MnCr2O8 (space group P-3), temperature: 300 K by r2SCAN+U+rVV10 => κ_lat 5.5 W m-1 K-1, lattice contribution to thermal conductivity in the isotopically pure limit 5.5 W m-1 K-1, lattice thermal conductivity of a polycrystal with 100 nm grains 3.8 W m-1 K-1, lattice thermal diffusivity (D_lat) 2.4 mm²/s, isochoric volumetric heat capacity 2.25 MJ/(m³ K), anharmonic phonon linewidth as a percentage of phonon frequency (weighted by heat capacity) 2.0
BaZrSi2O7 (space group P21/c), temperature: 300 K by DFT-r2SCAN => κ_lat 3.2 W m-1 K-1, lattice contribution to thermal conductivity in the isotopically pure limit 3.2 W m-1 K-1, lattice thermal conductivity of a polycrystal with 100 nm grains 2.2 W m-1 K-1, lattice thermal diffusivity (D_lat) 1.6 mm²/s, isochoric volumetric heat capacity 2.03 MJ/(m³ K), anharmonic phonon linewidth as a percentage of phonon frequency (weighted by heat capacity) 1.5